WTeO5 (space group P21)
functional: r2SCAN meta-GGA
volume: 15.6 Å3/atom

Fe5Ti3O12 (space group P1), transition: Curie
functional: r2SCAN meta-GGA
energy of the spin-disordered state relative to the magnetically ordered state: 70 meV per spin
fraction of the local moment magnitude retained in the spin-disordered state: 100 %
P(spin-disordered) − P(spin-ordered): 0.8 GPa

GaP, -1.5% biaxial strain in the (001) plane
functional: DFT (PBE)
direction-averaged hole mass mh (harmonic mean): 0.196 m_0
strain-induced change in total energy: 4.041 meV per atom
⟨σ∥⟩ (tension positive): -2.100 GPa
measured: unstrained GaP (cubic, F-43m): hole mass 0.6 m_e

Sc2Zn5 (space group P4/mbm)
functional: r2SCAN+rVV10
signed spin polarisation of the current (majority +, minority −): 0.0 %
Fermi velocity (RMS average): 4.52 10⁵ m/s
lowest plasma frequency ωp along any direction: 4.14 eV
ρλ figure of merit: 13.0 10⁻¹⁶ Ω m²
product of bulk resistivity and mean free path along the most favourable axis: 10.2 10⁻¹⁶ Ω m²
(ρλ)_max (worst axis): 15.1 10⁻¹⁶ Ω m²

α-AlF3
functional: r2SCAN, of the electrons alone, at long wavelengths
optical anisotropy Δn: 0.002
refraction index: 1.398
measured: refractive index 1.38 (average index)

CeCrOsO6 (space group P-31c)
functional: r2SCAN+U
calculated electronic band gap: 0.90 eV

SmRh5 (space group P6/mmm)
functional: DFT (PBE)
shear modulus μ: 76 GPa
Young's modulus of elasticity: 199 GPa

HfNiBe (space group Cmcm)
functional: r2SCAN meta-GGA
magnetic moment per atom: 0.00 Bohr magnetons per atom

Na2ZrF6 (space group P-62m)
functional: DFT (PBEsol)
crystallographic density Dx: 4.09 g/cc

ordered In0.5Ga0.5N (space group R3m), +1.5% uniaxial strain along [0001]
functional: DFT (PBEsol)
G_Hill: 70.72 GPa
Young's modulus (Voigt–Reuss–Hill average): 183.2 GPa
C11: 259.4 GPa
C12: 97.42 GPa
C13: 79.50 GPa
C33: 315.2 GPa

hexagonal diamond Si (space group P63/mmc), -1.5% biaxial strain in the (10-10) plane
functional: B3LYP
calculated smallest valence-to-conduction band gap at the same k-point: 2.141 eV
measured: unstrained Si (phase not stated): smallest direct gap 3.4 eV (4 K)

GaBP2 (space group P-4m2)
functional: PW91
electron band mass: 0.35 m_0